According to GAM, VWRhPt (Pmmm) has a volume of the unit cell of 58.11 Å³ and a number of formula units Z of 1.
According to SevenNet-0 (machine-learned potential), Y4RuNi3 (I4/mmm) has a volume of the unit cell (32 atoms) of 628.4 Å³.
At the r2SCAN level, NbCu2 (P6/mmm) shows a volume of the unit cell (Z = 1) of 40.61 Å³ and a volume per atom of 13.54 Å³.
At the r2SCAN level, AgCuGa2Se4 (I-4) shows a volume of the unit cell (Z = 2) of 373.0 Å³.
At the PBEsol level, CdTe shows a volume of the unit cell of 273.7 Å³ and a number of formula units Z of 4.
At the r2SCAN level, BiSF (P63mc) shows a volume of the unit cell (6 atoms) of 130.6 Å³.
At the PBEsol level, ordered Co₂Hf₀.₅Zr₀.₅V₂ (Cmmm) shows a volume of the unit cell (20 atoms) of 283.7 Å³.
According to r2SCAN, chalcopyrite AgAlTe₂ has a volume of the unit cell (16 atoms) of 490.8 Å³.
At the r2SCAN+D3(BJ) level, demicheleite-(Br) (BiSBr) shows a volume of the unit cell (Z = 4) of 328.4 Å³.
At the PBE+D3(BJ) level, Ba2HfZrO6 (P4/mmm) shows a volume of the unit cell of 147.5 Å³ and a number of formula units Z of 1.
At the OFR2 level, AgAl₃ (P6₃/mmc) shows a volume of the unit cell of 142.1 Å³ and a number of formula units Z of 2.
At the r2SCAN level, Sr₂Ho₃Ir₄Ge₁₀ (P4/mbm) shows a volume of the unit cell (Z = 2) of 752.4 Å³.
According to HSE12, Ti2Cr (Cmcm) has a volume of the unit cell (12 atoms) of 180.8 Å³ and a volume per atom of 15.07 Å³.
According to LDA, Nowotny–Juza LiZnN has a volume of the unit cell (Z = 4) of 110.6 Å³.
At the r2SCAN+D3(BJ)+SOC level, C5H3Cl2HgI2N (C2/c) shows a volume of the unit cell of 2178 Å³, a number of atoms in the cell of 112 and a volume per atom of 19.45 Å³.
At the PBE level, GaP shows a volume of the unit cell of 167.9 Å³, a number of atoms in the cell of 8 and a volume per atom of 20.98 Å³.
According to r2SCAN, Fe₈Co₂Ga (C2/m) has a volume of the unit cell of 258.9 Å³, a number of formula units Z of 2 and a volume per atom of 11.77 Å³.
According to PBE, SnSi₅C₄Ge₂ (P3m1) has a volume of the unit cell of 174.6 Å³ and a number of formula units Z of 1.
At the rVV10 level, NbReS₄ (P1̄) shows a volume of the unit cell of 235.4 Å³ and a number of formula units Z of 2.
At the r2SCAN level, Ge2PoO6 (P-31m) shows a volume of the unit cell of 101.9 Å³ and a number of formula units Z of 1.
According to PBEsol, Co₃Pt₂Si₁₀ (C2/m) has a volume of the unit cell of 413.4 Å³ and a number of atoms in the cell of 30.
At the LDA level, ScGeSbSe₄ (R3m) shows a volume of the unit cell (hexagonal axes) of 488.6 Å³, a number of atoms in the cell of 21 and a volume per atom of 23.27 Å³.
According to r2SCAN, brannerite-type MgV₂O₆ has a volume of the unit cell of 202.3 Å³ and a number of atoms in the cell of 18.
According to SevenNet-0 (machine-learned potential), Ni₂CoGe (F4̄3m) has a volume of the unit cell of 182.3 Å³ and a number of atoms in the cell of 16.